First-principles data

| formula | space group | system | lab value | functional | result |
|---|---|---|---|---|---|
| Cu3Au-type PtNi3 | - | - | - | PBEsol+DMFT | electronic specific heat coefficient 40.84 mJ/(mol K²) |
| Ca2Pt2Ge | C2/c, monoclinic | - | - | r2SCAN meta-GGA | hull distance 0.0 meV atom⁻¹; cohesive energy 4.91 eV/atom; DOS at the Fermi level 0.46 per eV per atom; band-structure Sommerfeld coefficient γ_band 5.40 mJ/(mol K²); crystal density 8.57 g/cm3; formation energy with SOC -1.009 eV/atom |
| HfP2S6 | Fdd2, orthorhombic | - | - | r²SCAN+rVV10 | vibrational entropy S_vib at T = 50 K 36.0 J/(mol K); vibrational entropy S_vib at T = 100 K 88.2 J/(mol K); vibrational entropy S_vib at T = 200 K 180.0 J/(mol K); vibrational entropy S_vib at T = 298 K 250.2 J/(mol K); vibrational entropy S_vib at T = 600 K 392.4 J/(mol K); vibrational entropy S_vib at T = 1000 K 503.1 J/(mol K) |
| perovskite LaWN3 | - | - | - | r2SCAN meta-GGA | constant-volume heat capacity at 50 K 20.5 J/(mol K); constant-volume heat capacity at 100 K 46.5 J/(mol K); constant-volume heat capacity at 200 K 78.5 J/(mol K); constant-volume heat capacity at 298 K 95.5 J/(mol K); constant-volume heat capacity at 600 K 115.0 J/(mol K); constant-volume heat capacity at 1000 K 121.0 J/(mol K) |
| CaZrAs2 | R-3m, rhombohedral | - | - | r²SCAN, harmonic, at constant volume | r2SCAN harmonic phonon heat capacity at 298 K 94.4 J/(mol K) |
| MgAg2Au9 | P4/mmm | - | - | r2SCAN meta-GGA | hull distance 1 meV atom⁻¹; cohesive energy 3.36 eV/atom; DOS at the Fermi level 0.27 per eV per atom; band-structure Sommerfeld coefficient γ_band 7.6 mJ/(mol K²); crystal density 16.04 g/cm3; formation energy with SOC -0.177 eV/atom |
| MnAu4Zn5 | P4/mmm | - | - | r2SCAN meta-GGA | hull distance 36 meV atom⁻¹; cohesive energy 2.62 eV/atom; DOS at the Fermi level 0.23 per eV per atom; band-structure Sommerfeld coefficient γ_band 5.5 mJ/(mol K²); crystal density 12.62 g/cm3; formation energy with SOC -0.204 eV/atom |
| ThC | P-3m1, trigonal | - | ThC (NaCl type, Fm-3m): standard entropy = 58 J/(mol K) | PBEsol, harmonic | upper bound over lower bound of the lowest phononic bandgap from DFT-PBEsol (taken as 1 without a gap) 1.05; E_ZPE from PBEsol phonons 39.7 meV atom⁻¹; vibrational entropy at 298 K (PBEsol) 59.8 J/(mol K) |
| Pt9ZnGa2 | P4/mmm | - | - | r2SCAN meta-GGA | hull distance 18 meV atom⁻¹; cohesive energy 5.28 eV/atom; DOS at the Fermi level 0.74 per eV per atom; band-structure Sommerfeld coefficient γ_band 21.1 mJ/(mol K²); crystal density 18.24 g/cm3; formation energy with SOC -0.393 eV/atom |
| LaAs2 | Cmce | - | LaAs2 (high-temperature LaAs2 type (above 750 C), C2/c): density = 6.389 g/cm³ (B2/b setting, gamma = 135.16 deg, X-ray diffraction) | r²SCAN+rVV10 | hull distance 65 meV atom⁻¹; cohesive energy 4.64 eV/atom; DOS at the Fermi level 0.36 per eV per atom; band-structure Sommerfeld coefficient γ_band 2.58 mJ/(mol K²); crystal density 6.44 g/cm3 |
| Nb3VSn2C2 | P3m1, trigonal | - | - | r2SCAN meta-GGA | hull distance 22 meV atom⁻¹; cohesive energy 6.16 eV/atom; DOS at the Fermi level 0.52 per eV per atom; band-structure Sommerfeld coefficient γ_band 9.84 mJ/(mol K²); crystal density 8.00 g/cm3; formation energy with SOC -0.450 eV/atom |
| Ba3CaAu4 | P4/mmm, tetragonal | - | - | r2SCAN meta-GGA | hull distance 41 meV atom⁻¹; cohesive energy 3.50 eV/atom; DOS at the Fermi level 0.73 per eV per atom; band-structure Sommerfeld coefficient γ_band 13.76 mJ/(mol K²); crystal density 8.71 g/cm3; formation energy with SOC -0.752 eV/atom |
| Ba4CuGa3 | Pmm2, orthorhombic | - | - | r2SCAN meta-GGA | hull distance 42 meV atom⁻¹; cohesive energy 2.91 eV/atom; DOS at the Fermi level 0.91 per eV per atom; band-structure Sommerfeld coefficient γ_band 17.12 mJ/(mol K²); crystal density 5.07 g/cm3 |
| Cu2ScTe3 | C2/m, monoclinic | - | - | r²SCAN, harmonic | S_vib(298 K, r2SCAN) 240.6 J/(mol K); highest optical phonon frequency at the Gamma point calculated with r2SCAN without LO/TO splitting 241 1/cm; wavenumber of the largest imaginary mode at the r²SCAN level (written as negative, 0 if absent) 0 1/cm; lowest zone-center optical phonon frequency from r2SCAN (imaginary modes shown as negative) 45 1/cm; mean vibrational frequency from the r²SCAN functional 129 1/cm; DFT-r2SCAN zero point energy 24.0 meV atom⁻¹ |
| Li8NbO6 | P-1, triclinic | - | - | r2SCAN meta-GGA | vibrational entropy S_vib at T = 50 K 4 J/(mol K); vibrational entropy S_vib at T = 100 K 32 J/(mol K); vibrational entropy S_vib at T = 200 K 123 J/(mol K); vibrational entropy S_vib at T = 298 K 216 J/(mol K); vibrational entropy S_vib at T = 600 K 434 J/(mol K); vibrational entropy S_vib at T = 1000 K 614 J/(mol K) |
| Na7Sr8Mg9 | P-3m1, trigonal | - | - | r²SCAN, quasi-harmonic to first order, at constant pressure, with the electrons' part, if any | C_P (r²SCAN, T = 300 K) 612 J/(mol K) |
| MnGe3S8F48 | C2/m, monoclinic | - | - | a learned potential, harmonic, on a structure that the potential relaxed and DFT didn't | MLIP ratio of the top to the bottom of the first phonon gap (1 if gapless) 1.1; zero-point energy from a machine-learned potential 67.7 meV atom⁻¹; vibrational contribution to the entropy at T = 298 K (ML potential) 1440 J/(mol K) |
| TaRh2 | Immm | on the lattice of TaPt2 | - | PBEsol+DMFT | electronic specific heat coefficient 9.549 mJ/(mol K²) |
| epsilon-Ti2N | P42/mnm, tetragonal | - | - | PBEsol+DMFT | electronic specific heat coefficient 4.413 mJ/(mol K²) |
| Ba2MnGaTe5 | Cmc21 | - | - | r²SCAN+rVV10 | hull distance 69 meV atom⁻¹; cohesive energy 3.74 eV/atom; DOS at the Fermi level 0.21 per eV per atom; band-structure Sommerfeld coefficient γ_band 4.41 mJ/(mol K²); crystal density 5.63 g/cm3; formation energy with SOC -1.134 eV/atom |
| VNi3Zn2 | P4/mmm, tetragonal | - | - | r2SCAN meta-GGA | hull distance 12 meV atom⁻¹; cohesive energy 3.82 eV/atom; DOS at the Fermi level 0.58 per eV per atom; band-structure Sommerfeld coefficient γ_band 8.22 mJ/(mol K²); crystal density 8.55 g/cm3 |
| Mg2Rh2AgZn5 | P4/mbm, tetragonal | - | - | r2SCAN meta-GGA | hull distance 82 meV atom⁻¹; cohesive energy 2.74 eV/atom; DOS at the Fermi level 0.31 per eV per atom; band-structure Sommerfeld coefficient γ_band 7.4 mJ/(mol K²); crystal density 7.22 g/cm3 |
| ScNbZn4 | F-43m, cubic | - | - | r2SCAN meta-GGA | hull distance 56 meV atom⁻¹; cohesive energy 2.99 eV/atom; DOS at the Fermi level 0.32 per eV per atom; band-structure Sommerfeld coefficient γ_band 4.56 mJ/(mol K²); crystal density 7.01 g/cm3 |
| RhCo5 | P-62m, hexagonal | - | - | PBEsol+DMFT | electronic specific heat coefficient 81.12 mJ/(mol K²) |